Computed values

formula  space group  method  total spin moment per formula unit [μB]
tetragonal Pt₆VSc  P4/mmm, no. 123  DFT-r2SCAN  0.00